Computed values

At the DFT (r2SCAN) level, BGeNaO4 (I-4) shows a net moment of 0.00 μB per formula unit.
At the DFT (r2SCAN) level, CdMnTe2 (P-3m1) (remark: not the ground state) shows a total magnetic moment per formula unit of 5.00 μB.
At the DFT (r2SCAN) level, BaGaLaO4 (P2_12_12_1) shows a magnetic moment of 0.00 μB/formula unit.
According to HSEsol, Co4Ni (Immm) has a net moment of 8.65 μB/formula unit.
At the DFT (LDA) level, InO4V2 (Fd-3m) (remark: not the ground state) shows a net moment of 4.23 μB/formula unit.
At the revTPSS level, Ti3SiC2 (P63/mmc) shows a total magnetic moment of 0.00 μB per formula unit.
According to DFT (r2SCAN), TlAuHfSe3 (Cmcm) has a total spin moment per formula unit of 0.00 μB.
According to DFT (r2SCAN), MgVFe4Si2 (P4/mmm) (remark: the magnetic order is undecided) has a total spin moment of 0.41 μB per formula unit.
At the DFT (r2SCAN) level, Dy3FeSi2 (Pnma) (remark: 4f moments left out) shows a net magnetic moment per formula unit of 1.08 μB.
At the r2SCAN+rVV10 level, KNiSb (P6_3/mmc) shows a magnetic moment of 0.00 μB per formula unit.
At the r2SCAN+rVV10 level, BiNO4 (Cm) shows a total magnetic moment of 0.00 μB per formula unit.
According to r2SCAN+U, Cs2CoSnO4 (I-4) (remark: the magnetic order is undecided) has a net magnetic moment of 0.00 μB/formula unit.